BeMgS$_{2}$ (I$\bar{4}$2d) by HSEsol => E$_{form}$ -1.35 eV atom⁻¹